DFT results

r2SCAN+D4 predicts that Nb₂NF₇ in Ima2 has a cell volume of 586.0 Å³ and a number of atoms in the cell of 40. r2SCAN+rVV10 predicts that CsTmZnTe₃ in Cmcm has a unit cell volume of 837.4 Å³, a number of formula units Z of 4 and a volume per atom of 34.89 Å³. MACE-MPA-0 (machine-learned potential) predicts that NbNi3Al4 in Pm has a unit cell volume of 108.5 Å³ and a number of formula units Z of 1. PET-OMAD-S+D3(BJ) (machine-learned potential) gives HfSSe in C2/m a unit cell volume (12 atoms) of 258.7 Å³. PET-OMat-S (machine-learned potential) predicts that Ga₆AsP₃N₂ in P1 has a cell volume V (Z = 1) of 211.9 Å³ and a volume per atom of 17.66 Å³. DFT-PBEsol predicts that lead zinc tungstate in Fm3̄m has a conventional cell volume (Z = 4) of 508.0 Å³. r2SCAN-L predicts that Co₃GeAl₂ in P4/mmm has a unit-cell volume (Z = 1) of 69.78 Å³. DFT-PBEsol predicts that BaSrMnZn₂As₂O₂ in I4mm has a cell volume of 320.3 Å³ and a number of formula units Z of 2. DFT-PBE gives Ca2Pb3Sb3 in P-4m2 a unit cell volume (8 atoms) of 235.0 Å³. DFT-PBEsol gives Sc3In2Te6 in C2/m a volume of the unit cell of 661.6 Å³, a number of formula units Z of 2 and a volume per atom of 30.07 Å³. DFT-r2SCAN gives La2CuAl in P21/m a unit cell volume of 215.5 Å³, a number of atoms in the cell of 8 and a volume per atom of 26.94 Å³. DFT-PBEsol predicts that MgMo₂O₄ in Imma has a cell volume (Z = 4) of 308.3 Å³. DFT-PBEsol predicts that AlB2-type vanadium diboride has a unit cell volume of 23.02 Å³ and a number of atoms in the cell of 3. PET-OMat-S (machine-learned potential) predicts that Mn₂GaAl₂Ge in P4mm has a unit cell volume (Z = 1) of 89.79 Å³ and a volume per atom of 14.96 Å³. DFT-PBEsol gives ZrTiAu in Imma a cell volume of 219.9 Å³, a number of formula units Z of 4 and a volume per atom of 18.33 Å³. N12 predicts that μ-phase Ta₆Ni₇ has a unit-cell volume (hexagonal axes) of 524.1 Å³, a number of formula units Z of 3 and a volume per atom of 13.44 Å³. DFT-HSE06 predicts that Cr₃Mo₃Sn₂ in R3̄ has a cell volume V (hexagonal axes, 48 atoms) of 711.0 Å³. rVV10 predicts that Zr₃S₄Te₂ in C2/m has a unit cell volume of 486.1 Å³, a number of formula units Z of 2 and a volume per atom of 27.00 Å³. DFT-r2SCAN gives BaCa₆Mg₆ in Immm a unit-cell volume of 890.2 Å³ and a number of formula units Z of 2. DFT-r2SCAN predicts that Cu3Au-type Pd₃Mn has a volume of the unit cell (Z = 1) of 59.62 Å³. PET-OMat-S (machine-learned potential) predicts that ordered Hg₀.₅Zn₀.₅Se in R3m has a cell volume (hexagonal axes) of 325.0 Å³ and a number of atoms in the cell of 12. r2SCAN+rVV10 predicts that Hg₉(AsO₄)₄ in R3c has a unit cell volume (hexagonal axes, Z = 6) of 2582 Å³. DFT-r2SCAN gives IrZn in R3̄m a unit cell volume (hexagonal axes) of 168.0 Å³ and a number of formula units Z of 6. r2SCAN+U+rVV10 predicts that CrCl3 in C2/m has a unit-cell volume (Z = 4) of 356.8 Å³. PET-OMAD-S+D3(BJ) (machine-learned potential) gives NaK₂I₃ in C2/m a volume of the unit cell of 437.7 Å³ and a number of atoms in the cell of 12. PET-OMat-S (machine-learned potential) predicts that Pt₃Cd in P6̄m2 has a volume of the unit cell (4 atoms) of 65.87 Å³ and a volume per atom of 16.47 Å³. DFT-r2SCAN gives TaCo₃H in P6₃/mmc a volume of the unit cell of 98.70 Å³ and a number of atoms in the cell of 10. r2SCAN+U gives Mn2F5 in Immm a volume of the unit cell of 190.8 Å³, a number of formula units Z of 2 and a volume per atom of 13.63 Å³. r2SCAN+rVV10 gives Cs₂RbAs in P6₃/mmc a conventional cell volume (Z = 2) of 358.2 Å³. DFT-PBE gives K2Cu2SnSe4 in Ibam a unit cell volume (36 atoms) of 970.6 Å³. r2SCAN+rVV10 predicts that Mn₆PtSn₆ in Amm2 has a volume of the unit cell (26 atoms) of 502.6 Å³. DFT-PBEsol predicts that ordered PbHf₀.₅Ti₀.₅O₃ in Pmm2 has a unit-cell volume of 133.9 Å³ and a number of atoms in the cell of 10.